Simulation summary

Zn2Ga3Al [P2_1/m]
functional: r²SCAN
absorption of a small sphere in water (400 to 700 nm): 6.7 μm²/μm³
absorption of a small sphere in water (700 to 1350 nm): 2.5 μm²/μm³

HfTe2(0001)/SrZn2P2(0001) junction
functional: r2SCAN+rVV10
remark: this method failed a lab check: work of separation
work of separation: 0.538 J/m²

Pd8Ga [I4/mmm]
functional: r²SCAN
interband ε2 (3 eV): 9.6
interband ε2 (5 eV): 5.1

LiScAlBiO6 [R3]
functional: r²SCAN
lowest optical phonon at the zone centre (negative if imaginary): 172.9 cm⁻¹
mean electronic relative permittivity: 4.597
long-wavelength refractive index (mean over directions): 2.144